Simulation summary

We ran DFT-PBEsol on half-Heusler YNiBi (space group F-43m) and found that its unit-cell volume is 260.9 Å³, its number of formula units Z is 4 and its volume per atom is 21.74 Å³.
When Ag<sub>2</sub>Li<sub>2</sub>TiS<sub>4</sub> (space group I-42m) is calculated with PET-OMat-S (machine-learned potential), the unit-cell volume (18 atoms) is 385.3 Å³ and the volume per atom is 21.40 Å³.
When GdFe<sub>12</sub>B<sub>6</sub> (space group R-3m) is calculated with PBE+U, the unit-cell volume (hexagonal axes, Z = 3) is 588.2 Å³.
We ran PET-MAD-S 1.6 (machine-learned potential) on MoIr<sub>5</sub> (space group C2/m) and found that its unit-cell volume (Z = 2) is 173.4 Å³.